When hexagonal Y₆Ir₅Al₇ (space group P6₃/mcm, no. 193) is calculated with r2SCAN meta-GGA, the 4d-projected electron count per Y site in the occupied bands is 2.1, the Y 4d-band center vs. E_F (occupied states) is -2.33 eV, the 5d-projected electron count per Ir site in the occupied bands is 8.0, the Ir 5d-band center vs. E_F (occupied states) is -2.76 eV, the 3p-projected electron count per Al site in the occupied bands is 2.3 and the Al 3p-band center vs. E_F (occupied states) is -2.96 eV. When tetragonal Hf₂TaAl (space group P4/mmm, no. 123) is calculated with r2SCAN meta-GGA, the 5d-projected electron count per Hf site in the occupied bands is 3.1, the Hf 5d-band center vs. E_F (occupied states) is -1.68 eV, the 5d-projected electron count per Ta site in the occupied bands is 4.0, the Ta 5d-band center vs. E_F (occupied states) is -1.30 eV, the 3p-projected electron count per Al site in the occupied bands is 2.4 and the Al 3p-band center vs. E_F (occupied states) is -2.46 eV. When orthorhombic Gd₃Cu₄Ge₄ (space group Immm, no. 71) is calculated with r2SCAN meta-GGA, the 4s-projected electron count per Ge site in the occupied bands is 1.4, the Ge 4s-band center vs. E_F (occupied states) is -8.85 eV, the 4p-projected electron count per Ge site in the occupied bands is 3.2 and the Ge 4p-band center vs. E_F (occupied states) is -2.80 eV. We ran r2SCAN meta-GGA on Y2Pd14B5 (space group I41/amd) and found that its 4d-projected electron count per Y site in the occupied bands is 1.9, its Y 4d-band center vs. E_F (occupied states) is -3.43 eV, its 4d-projected electron count per Pd site in the occupied bands is 9.2, its Pd 4d-band center vs. E_F (occupied states) is -3.41 eV, its 2p-projected electron count per B site in the occupied bands is 2.4 and its B 2p-band center vs. E_F (occupied states) is -4.32 eV. We ran r2SCAN+rVV10 on monoclinic AlC₄N₂H₄Br₃ (space group C2/c, no. 15) and found that its 3p-projected electron count per Al site in the occupied bands is 1.0, its band center ε_3p − E_VBM of occupied Al states is -2.72 eV, its 2p-projected electron count per C site in the occupied bands is 2.7, its band center ε_2p − E_VBM of occupied C states is -5.47 eV, its 2p-projected electron count per N site in the occupied bands is 3.6 and its band center ε_2p − E_VBM of occupied N states is -5.26 eV. We ran r2SCAN+U on tetragonal MgInCrO₄ (space group P4₁22, no. 91) and found that its 5s-projected electron count per In site in the occupied bands is 0.6, its band center ε_5s − E_VBM of occupied In states is -5.51 eV, its 5p-projected electron count per In site in the occupied bands is 0.8, its band center ε_5p − E_VBM of occupied In states is -3.93 eV, its 3d-projected electron count per Cr site in the occupied bands is 4.1 and its band center ε_3d − E_VBM of occupied Cr states is -1.92 eV. When orthorhombic La₃Mg₄Ge₄ (space group Immm, no. 71) is calculated with r2SCAN meta-GGA, the 5d-projected electron count per La site in the occupied bands is 2.3, the La 5d-band center vs. E_F (occupied states) is -2.49 eV, the 4f-projected electron count per La site in the occupied bands is 0.2, the La 4f-band center vs. E_F (occupied states) is -1.55 eV, the 4s-projected electron count per Ge site in the occupied bands is 1.5 and the Ge 4s-band center vs. E_F (occupied states) is -8.62 eV. When tetragonal SrCa₂Ti₂O₇ (space group P4₂/mnm, no. 136) is calculated with r2SCAN meta-GGA, the 3d-projected electron count per Ti site in the occupied bands is 2.0, the band center ε_3d − E_VBM of occupied Ti states is -3.12 eV, the 2p-projected electron count per O site in the occupied bands is 5.1 and the band center ε_2p − E_VBM of occupied O states is -1.97 eV. We ran r2SCAN+rVV10 on orthorhombic GeTe (space group Pnma, no. 62) and found that its 4s-projected electron count per Ge site in the occupied bands is 1.8, its band center ε_4s − E_VBM of occupied Ge states is -7.45 eV, its 4p-projected electron count per Ge site in the occupied bands is 2.2, its 5s-projected electron count per Te site in the occupied bands is 1.8, its band center ε_5s − E_VBM of occupied Te states is -11.42 eV and its 5p-projected electron count per Te site in the occupied bands is 4.1. We ran r2SCAN meta-GGA on tetragonal ScTaSbO₆ (space group P4₂nm, no. 102) and found that its 5p-projected electron count per Sb site in the occupied bands is 1.1, its Sb 5p-band center vs. E_F (occupied states) is -7.31 eV, its 2p-projected electron count per O site in the occupied bands is 5.0 and its O 2p-band center vs. E_F (occupied states) is -5.27 eV. We ran r2SCAN+rVV10 on monoclinic Ca₆SbAs₂I₃ (space group C2/m, no. 12) and found that its 4p-projected electron count per As site in the occupied bands is 5.0, its band center ε_4p − E_VBM of occupied As states is -1.01 eV, its 5p-projected electron count per I site in the occupied bands is 5.7 and its band center ε_5p − E_VBM of occupied I states is -3.87 eV. When trigonal Hf₂Ni₆Ga (space group P-3m1, no. 164) is calculated with r2SCAN meta-GGA, the 4p-projected electron count per Ga site in the occupied bands is 2.7 and the Ga 4p-band center vs. E_F (occupied states) is -3.99 eV. When cubic Cu₃SnS₄ (space group P-43m, no. 215) is calculated with r2SCAN meta-GGA, the 3d-projected electron count per Cu site in the occupied bands is 9.6, the Cu 3d-band center vs. E_F (occupied states) is -2.12 eV, the 5s-projected electron count per Sn site in the occupied bands is 1.2, the Sn 5s-band center vs. E_F (occupied states) is -8.74 eV, the 5p-projected electron count per Sn site in the occupied bands is 2.0 and the 3p-projected electron count per S site in the occupied bands is 4.8. When Mg2Pd5GeSi2 (space group P4/mbm) is calculated with r2SCAN meta-GGA, the 4d-projected electron count per Pd site in the occupied bands is 9.4, the Pd 4d-band center vs. E_F (occupied states) is -3.89 eV, the 4s-projected electron count per Ge site in the occupied bands is 1.5, the Ge 4s-band center vs. E_F (occupied states) is -9.03 eV, the 4p-projected electron count per Ge site in the occupied bands is 3.0 and the Ge 4p-band center vs. E_F (occupied states) is -3.63 eV. We ran r2SCAN+U+rVV10 on monoclinic CuAs₂F₈ (space group C2/m, no. 12) and found that its 3d-projected electron count per Cu site in the occupied bands is 9.1, its band center ε_3d − E_VBM of occupied Cu states is -2.83 eV, its 4s-projected electron count per As site in the occupied bands is 1.6, its band center ε_4s − E_VBM of occupied As states is -6.19 eV, its 4p-projected electron count per As site in the occupied bands is 1.3 and its band center ε_4p − E_VBM of occupied As states is -4.08 eV. We ran r2SCAN+rVV10 on LaInBi2 (space group P4/mmm) and found that its 5d-projected electron count per La site in the occupied bands is 2.2, its 4f-projected electron count per La site in the occupied bands is 0.2, its La 4f-band center vs. E_F (occupied states) is -1.16 eV, its 5s-projected electron count per In site in the occupied bands is 1.4, its In 5s-band center vs. E_F (occupied states) is -5.02 eV and its 5p-projected electron count per In site in the occupied bands is 1.7.